Computed values

KLiTiSe₃ [C2/c]; r2SCAN+rVV10 shifted to the HSE06 gap; index of refraction at 43° to the a-axis for a wavelength of 589 nm: 2.38; b-axis refractive index at 589 nm: 3.23; n(589 nm) at 30° from c: 3.69